Within HSE06 with spin–orbit coupling, conduction electrons in Al2SeO6 [Pnnm, #58] is found to have a (PF/τ)_max (300 K, abs(S) ≥ 100 μV/K) of 3.3 ×10¹⁰ W/(m K² s).
Within r2SCAN with spin–orbit coupling, conduction electrons in SnZn2SiAs4 [I-4, #82] is found to have a (PF/τ)_max (300 K, abs(S) ≥ 100 μV/K) of 3.2 ×10¹⁰ W/(m K² s) and a (PF/τ)_max (600 K, abs(S) ≥ 100 μV/K) of 27 ×10¹⁰ W/(m K² s).